DFT results

- VCrSi₄ in P2, monoclinic: r2SCAN ⟨V_Bader⟩(V) 9.4 Å3, ⟨V_Bader⟩(Cr) 10.1 Å3, ⟨V_Bader⟩(Si) 13.2 Å3
- yttrium tantalate (YTaO₄) in P-4m2, tetragonal, pressure: 5 GPa: SevenNet-0 (machine-learned potential) (remark: without LO-TO splitting) highest optical phonon frequency at Γ 697 cm-1 [observed: YTaO4 (M fergusonite (monoclinic)) at ambient pressure: highest zone-centre phonon 825 cm⁻¹ (Raman-active modes only, Raman spectroscopy)]
- Ca₂Mg₃Ir₂Ga in Cm, monoclinic: r2SCAN partial DOS of Ca 3d states at E_F per eV and Ca atom 0.38, partial DOS of Ir 5d states at E_F per eV and Ir atom 0.43, partial DOS of Ga 4s states at E_F per eV and Ga atom 0.066, partial DOS of Ga 4p states at E_F per eV and Ga atom 0.73
- ordered CsI₀.₅Br₃.₅ in I4/mmm, tetragonal: r2SCAN+rVV10 modulus of the iodine nuclear quadrupole coupling e²Qq/h 2284 MHz, highest-frequency I NQR line 685 MHz
- La6RuPdPt2 in R3: r2SCAN resistivity–mean free path product along the worst axis 35.1 ×10⁻¹⁶ Ω m²
- Ag₂CdSnS₄ in I-42m, tetragonal, tin monovacancy (VSn): r2SCAN+rVV10 with HSE06 band edges (remark: further charges may be stable) transition level (2+/0) above E_v 0.67 eV, transition level (2+/0) below E_c 0.65 eV
- ZrNbSb(100) slab in Pnma, orthorhombic, film thickness 3.7 Å: PBEsol computed E_g 0.0 eV
- half-Heusler MnNiSb(110) slab, terminated by MnNiSb over MnNiSb: r2SCAN surface energy γ 1.3 J/m²
- Sr₂CoCmO₆ in P-1, triclinic: HSE06 largest site-projected moment magnitude in the curium atomic spheres 5.32 Bohr magnetons, highest Co on-site moment magnitude within atom-centered spheres 2.85 Bohr magnetons, highest O on-site moment magnitude within atom-centered spheres 0.15 Bohr magnetons
- Pd₆Cu₂Ga in Fmmm, orthorhombic: r2SCAN volume-normalized absorption cross section of a small nanosphere in water (400–700 nm) 21 μm²/μm³, volume-normalized absorption cross section of a small nanosphere in water (700–1350 nm) 4.6 μm²/μm³
- CaVSi₂O₇ in C2, monoclinic: r2SCAN+U and HSE06 (remark: signs depend on the cell's orientation) piezoelectric constant e14 0.77 C/m², piezoelectric constant e16 0.34 C/m², piezoelectric constant e21 -0.15 C/m², piezoelectric constant e22 -0.26 C/m², piezoelectric constant e23 -0.47 C/m², piezoelectric constant e25 0.19 C/m²
- TiTa₃N₄(211) slab in Pm-3m, cubic, terminated by Ta₂N (out of Ta₂N₂) over TiTaN₂: r2SCAN E_vac − E_F 4.3 eV
- CePdSbH in P3m1: r2SCAN net spin moment 0.0 μB per atom
- Nb₂FePdSn₂ in I-42d, tetragonal: r2SCAN with spin–orbit coupling (remark: The undoped crystal's own electrons and holes change the coefficient by 10 μV/K or more up to 10¹⁹ per cm³ at 600 K and up to 10²⁰ at 900 K, and the second set's often at heavier doping and lower temperature too. Those values, of which some even have their sign reversed, hang on the gap, and on giving electrons and holes the same relaxation time. HSE06 gives these bands a gap of 0.81 eV) σ_a/τ (undoped, 600 K) 0.035 ×10¹⁸ per Ω m s, σ_a/τ (undoped, 900 K) 0.50 ×10¹⁸ per Ω m s, intrinsic c-axis conductivity normalised by the relaxation time τ at 600 K 0.013 ×10¹⁸ per Ω m s, intrinsic c-axis conductivity normalised by the relaxation time τ at 900 K 0.20 ×10¹⁸ per Ω m s
- Ti₃NbMn₂ in P4/mmm, tetragonal: r2SCAN with spin–orbit coupling magnetic anisotropy energy density -0.11 MJ/m³, magnetic anisotropy energy (MAE) -0.030 meV per magnetic atom, net spin magnetization 0.11 T
- Mn5Cr4O12 in P-1: r2SCAN+U shortest Mn–O distance 1.91 angstrom, shortest Cr–O distance 1.98 angstrom